DFT results

KNaFeO₃ (space group C2/c, No. 15) | r²SCAN+SOC | magnetocrystalline anisotropy coefficient: 0.98 MJ/m³ | magnetocrystalline anisotropy (MCA): 0.50 meV per magnetic atom
LaMn₅P₃ (space group Cmcm, No. 63) | r2SCAN | La 5d contribution to N(EF) in states per eV per La atom: 0.45 | La 4f contribution to N(EF) in states per eV per La atom: 0.088 | Mn 3d contribution to N(EF) in states per eV per Mn atom: 0.49 | P 3p contribution to N(EF) in states per eV per P atom: 0.11
Mn₃Co (space group Pm-3m, No. 221) | MEAM (force field) | bulk modulus K: 156 GPa
CaTi₂O₄ (space group Cmcm, No. 63) | PBEsol+U | total (electronic + ionic) dielectric constant: 18